At the r2SCAN level, Sb$_{3}$Te$_{4}$ (space group P6$_{3}$/m) shows an electronic density of states near the Fermi level (within about 0.4 eV) of 0.489 states/eV per atom.